NiAlSi (nickel aluminum silicide) in #64 by r²SCAN → volume of the unit cell (24 atoms) 326.6 Å³
GeHfO3 in #160 by PBEsol → volume of the unit cell (hexagonal axes, 15 atoms) 207.2 Å³, volume per atom 13.81 Å³
SrAlGaS4 in I222 by SCAN → volume of the unit cell (14 atoms) 329.8 Å³
LaBeSi (lanthanum beryllium silicide) in #194 by r²SCAN → volume of the unit cell (6 atoms) 123.1 Å³
Ga2Al5N7 (gallium aluminum nitride) in #160 by r²SCAN → volume of the unit cell (hexagonal axes) 449.4 Å³, number of formula units Z 3
Hf3TlC2 (hafnium thallium carbide) in #194 by r2SCAN+rVV10 → volume of the unit cell 190.0 Å³, number of formula units Z 2
BaAl2TeI6 in #1 by r2SCAN+rVV10 → volume of the unit cell (Z = 1) 418.8 Å³, volume per atom 41.88 Å³
Al3AsSb2 in P63mc by LDA → volume of the unit cell 315.6 Å³, number of atoms in the cell 12
wolframite indium tantalate by SevenNet-0 (machine-learned potential) → volume of the unit cell 150.4 Å³, number of atoms in the cell 12
ordered Pd2Ge0.5Si0.5 in #26 by PBEsol → volume of the unit cell 173.0 Å³, number of atoms in the cell 12, volume per atom 14.42 Å³
intermetallic ScAuIn5 in #123 by PET-OMAD-S (machine-learned potential) → volume of the unit cell (7 atoms) 159.8 Å³
intermetallic V4MnOs5 in #38 by PBEsol → volume of the unit cell (20 atoms) 264.6 Å³